formula, space group, case, theory, remark, result
Ni12Pt2Si7, P-6, -, DFT-r2SCAN, -, formation energy -0.51 eV per atom
orthorhombic Ti₂GeSi₃, C222₁, T = 600 K, DFT-r2SCAN, -, frequency below which heat is carried (50%) 80 cm-1; frequency below which heat is carried (90%) 229 cm-1
"melt-quenched amorphous HfO₂-SiO₂-ZrO₂ (27 mol% SiO₂ and 11 mol% ZrO₂, balance HfO₂)", -, -, r2SCAN+rVV10, a learned potential made the glass, harmonic heat capacity (100 K) 0.136 J/(g K); harmonic heat capacity (150 K) 0.204 J/(g K); harmonic heat capacity (200 K) 0.258 J/(g K); harmonic heat capacity (250 K) 0.300 J/(g K); harmonic heat capacity (300 K) 0.332 J/(g K); harmonic heat capacity (400 K) 0.376 J/(g K)
C2H9NO6P2, P-1, electrons, r2SCAN + spin-orbit coupling, -, Seebeck coefficient at 900 K (doping 1e+18 per cm³) -599 μV/K; Seebeck coefficient at 900 K (doping 1e+19 per cm³) -401 μV/K; Seebeck coefficient at 900 K (doping 1e+20 per cm³) -209 μV/K; Seebeck coefficient at 900 K (doping 1e+21 per cm³) -64 μV/K
hexagonal Ti₆GeSi₂, P-62m, -, PET-OMat-S (machine-learned potential), -, volume 16.0 Å³ per atom
monoclinic Rb₃Sr₂PaO₆, C2/m, -, DFT-HSE06, -, theoretical least direct gap 5.08 eV; theoretical band gap with spin-orbit coupling 4.72 eV; theoretical least direct gap with spin-orbit coupling 4.86 eV
monoclinic CsThBS₄, P2₁/m, -, r2SCAN+rVV10 shifted to the HSE06 gap, -, refractive index at long wavelengths 2.31; electronic permittivity 5.34; refractive index at 589 nm 2.42; birefringence at long wavelengths 0.105; birefringence at 589 nm 0.139; Abbe number 16
orthorhombic SrZn, Cmcm, -, DFT-r2SCAN, -, mean Bader charge (Sr) 1.23 e; mean Bader charge (Zn) -1.23 e
tetragonal Hf₂Rh₂Au, P4/mbm, -, DFT-r2SCAN, -, interband ε2 (3 eV) 14; interband ε2 (5 eV) 12
MnPt4Cu3, I4/mmm, -, r2SCAN + spin-orbit coupling, -, "orbital moments (spins along a, Pt) -0.004 μB"
monoclinic C₄H₈ClN₃O, P2₁/c, -, r2SCAN+rVV10 shifted to the HSE06 gap, -, refractive index at long wavelengths 1.66; electronic permittivity 2.76; refractive index at 589 nm 1.68; birefringence at long wavelengths 0.225; birefringence at 589 nm 0.242; Abbe number 42
monoclinic WMo₂C₃, Cm, -, optB88-vdW, -, density of states within about 0.2 eV of the Fermi level 0.199 states/eV per atom
trigonal InAlBAs₃, P3m1, "P3m1-ordered, unlike-pair fraction 33%", LAK, -, density of states within about 0.4 eV of the Fermi level 0.042 states/eV per atom
rhombohedral Na₂TiTeO₆, R3, -0.8% (0001) biaxial strain, DFT-HSE06, -, strain normal to the (0001) plane 0.459 %
Sc2Ru, I4/mmm, -, DFT-r2SCAN, -, absorption of a small sphere in water (400 to 700 nm) 15 μm²/μm³; absorption of a small sphere in water (700 to 1350 nm) 5.3 μm²/μm³
rhombohedral NaHoSe₂, R-3m, T = 300 K, r2SCAN+rVV10, -, lattice thermal conductivity 3.8 W/(m K); isotopically pure lattice thermal conductivity 3.9 W/(m K); lattice thermal conductivity in 100 nm grains 3.0 W/(m K); lattice thermal diffusivity 2.4 mm²/s; isochoric heat capacity 1.61 MJ/(m³ K); heat capacity weighted anharmonic linewidth percent of frequency 1.6
marcasite-type CoSb₂, -, -, DFT-r2SCAN, -, resistivity times mean free path along worst axis 56.1 ×10⁻¹⁶ Ω m²
MnAu6Ag2, C2/m, -, PBEsol+DMFT, -, largest lasting moment of a d shell in the paramagnet 3.935 μB; largest instantaneous moment of a d shell 4.012 μB
tetragonal BaRh₄As₂, P4₂/mnm, -, DFT-r2SCAN, -, reflectance (450 nm) 54 %; reflectance (550 nm) 62 %; reflectance (633 nm) 63 %; reflectance (650 nm) 63 %
cubic Sr₆Mg₂₃, Fm-3m, -, DFT-r2SCAN, -, shear modulus 19.4 GPa; Young's modulus 47.8 GPa; Poisson ratio 0.23; density 2.18 g/cm³; hydrostatic bulk modulus 29.9 GPa; universal anisotropy index 0.50
tetragonal MgV₂Ga₄, I4/mmm, -, DFT-PBEsol, -, lowest optical phonon at the zone centre (negative if imaginary) 105.3 cm⁻¹; resistivity from phonons at 300 K (in the basal plane) 34.05 μΩ cm; resistivity from phonons at 300 K (along c) 19.93 μΩ cm; electron-phonon coupling constant λ 0.323; electrons' mean free path at 300 K 5.918 nm
amorphous Si52Al30B10Ba8 oxide, -, -, r2SCAN+rVV10, a learned potential made the glass, density 2.74 g/cm³
monoclinic Ti₄CO₅, C2/m, -, r2SCAN+U, -, reflectance (450 nm) 18 %; reflectance (550 nm) 15 %; reflectance (633 nm) 21 %; reflectance (650 nm) 23 %
monoclinic KCe₂NbO₆, C2/m, -, r2SCAN+U, -, quadrupole coupling size (Nb) 67.7 MHz; highest NQR line (Nb) 11.3 MHz